Calculated properties

crystal & space group & case & method & result \\
\hline
Cd5OS4 & I-4 & temperature: 600, bands: hse06, carriers: electrons, doping: 19 & AMSET without the carriers' screening of phonons (r2SCAN's bands fitted to HSE06's, with spin-orbit coupling) & μn at 600 K from AMSET 90 cm²/(V s); AMSET electron mobility along the second-best axis at 600 K 90 cm²/(V s); polar optical phonon (POP) fraction of intrinsic electron scattering at 600 K 93 %; Fröhlich scattering rate for electrons in the pristine material at 600 K 98.8 per ps; μn from AMSET at 600 K and 10¹⁹ electrons/cm³ 69 cm²/(V s); AMSET n-type conductivity at 600 K for n = 10¹⁹ cm⁻³ 110 S/cm \\
monoclinic ZnAs2 & - & - & AMSET without the carriers' screening of phonons (r2SCAN's bands fitted to HSE06's, with spin-orbit coupling) & μn at 600 K from AMSET 334 cm²/(V s); thermoelectric power from AMSET for 10¹⁹ electrons/cm³ at 600 K -223 μV K⁻¹; AMSET electron mobility along the second-best axis at 600 K 236 cm²/(V s); Fröhlich scattering rate for electrons in the pristine material at 600 K 20.1 per ps; polar optical phonon (POP) fraction of intrinsic electron scattering at 600 K 90 %; AMSET n-type conductivity at 600 K for n = 10¹⁹ cm⁻³ 283 S/cm \\